InSb3S6 (Cmc21) / rVV10 / volume of the unit cell (40 atoms) 1067 Å³
Li10ZnP4 (P-43m) / r2SCAN / unit cell volume 204.5 Å³ / number of formula units Z 1 / volume per atom 13.63 Å³